DFT results

[HSE06 hybrid DFT] melt-quenched amorphous Si33.33O66.67, thallium-for-silicon substitution (Tl_{Si}) (remark: this method failed its lab check; a learned potential made the glass; HSE06 spreads holes too much in silica): standard deviation over sites of the transition level above valence band (0/-1) = 0.17 eV, standard deviation over sites of the transition level above valence band (-1/-2) = 0.52 eV
[HSE06 hybrid DFT] melt-quenched amorphous Si36.36O45.45N18.18, holes trapped by the film itself (remark: this method failed its lab check in oxides; a learned potential made the glass; HSE06 spreads holes too much in silica; often metastable): standard deviation over sites of the transition level above valence band (+2/+1) = 0.83 eV, standard deviation over sites of the transition level above valence band (+2/0) = 0.45 eV
[HSE06 hybrid DFT] melt-quenched amorphous Hf12.5Al25O62.5, cobalt interstitial (Co_{i}) (remark: this method failed its lab check; a learned potential made the glass; often metastable): standard deviation over sites of the transition level above valence band (+4/+3) = 0.29 eV
[HSE06 hybrid DFT] melt-quenched amorphous Ga40O60, silicon-for-gallium substitution (Si_{Ga}) (remark: this method failed its lab check; a learned potential made the glass; only 3 of 6 sites gave a value; often metastable): standard deviation over sites of the transition level above valence band (+1/-1) = 0.27 eV
[HSE06 hybrid DFT] melt-quenched amorphous Zn20Sn20O60, magnesium-for-zinc substitution (Mg_{Zn}) (remark: this method failed its lab check; a learned potential made the glass; the carrier often lies away from the defect): standard deviation over sites of the transition level above valence band (+1/0) = 0.19 eV
[HSE06 hybrid DFT] melt-quenched amorphous Si40N40O20, tantalum-for-silicon substitution (Ta_{Si}) (remark: this method failed its lab check in oxides; a learned potential made the glass): standard deviation over sites of the transition level above valence band (+1/0) = 0.53 eV, standard deviation over sites of the transition level above valence band (0/-1) = 0.49 eV, standard deviation over sites of the transition level above valence band (+1/-1) = 0.29 eV
[HSE06 hybrid DFT] amorphous GeO2, B on Ge's site (remark: this method failed its lab check; a learned potential made the glass): standard deviation over sites of the transition level above valence band (0/-1) = 0.37 eV
[HSE06 hybrid DFT] melt-quenched amorphous Ta28.57O71.43, zirconium-for-tantalum substitution (Zr_{Ta}) (remark: this method failed its lab check; a learned potential made the glass): standard deviation over sites of the transition level above valence band (0/-1) = 0.25 eV
[HSE06 hybrid DFT] melt-quenched amorphous Nb28.57O71.43, antimony-for-niobium substitution (Sb_{Nb}) (remark: this method failed its lab check; a learned potential made the glass; the carrier often lies away from the defect): standard deviation over sites of the transition level above valence band (+1/0) = 0.25 eV
[HSE06 hybrid DFT] amorphous HfSiO4, Ga on Si's site (remark: this method failed its lab check; a learned potential made the glass): standard deviation over sites of the transition level above valence band (0/-1) = 0.32 eV, standard deviation over sites of the transition level above valence band (-1/-3) = 0.48 eV
[HSE06 hybrid DFT] melt-quenched amorphous Si42.86N57.14, lithium interstitial (Li_{i}) (remark: this method failed its lab check in oxides; a learned potential made the glass; the carrier often lies away from the defect): standard deviation over sites of the transition level above valence band (+1/0) = 0.48 eV
[HSE06 hybrid DFT] melt-quenched amorphous Al25Si12.5O62.5, phosphorus-for-silicon substitution (P_{Si}) (remark: this method failed its lab check; a learned potential made the glass; HSE06 spreads holes too much in silica): standard deviation over sites of the transition level above valence band (+1/0) = 0.51 eV, standard deviation over sites of the transition level above valence band (0/-1) = 0.56 eV, standard deviation over sites of the transition level above valence band (+1/-1) = 0.35 eV